Computed values

Crystal  Space group  System  Theory  Direction-averaged lattice thermal conductivity κL at room temperature from dispersion-corrected r2SCAN [W/m·K]  Minimum principal component of κph(300 K) from the BTE at the r²SCAN level [W/m·K]  r2SCAN Boltzmann-transport lattice thermal conductivity anisotropy (highest/lowest direction) at room temperature  ⟨Γ/ω⟩ (phonon BTE, r2SCAN, 300 K) [%]  Proportion of κL due to wave-like phonon tunnelling at room temperature (Boltzmann equation, r2SCAN) [%]
tetragonal Zn3GeP2Se2  P-4m2  temperature: 300  Boltzmann equation in r2SCAN+rVV10  17.1  12.84  1.49  0.78  0.65